| Crystal | Space group | Theory | Zero-frequency electronic refractive index | High-frequency dielectric constant | RI at 589 nm | Long-wavelength Δn | Δn(589 nm) | V_d |
|---|---|---|---|---|---|---|---|---|
| KSm(SO₄)₂ | #2 | r2SCAN shifted to the HSE06 gap | 1.64 | 2.68 | 1.65 | 0.023 | 0.024 | 75 |
| Pb2SnCl8 | C2/m | r2SCAN+rVV10 shifted to the HSE06 gap | 2.03 | 4.11 | 2.10 | 0.044 | 0.055 | 17 |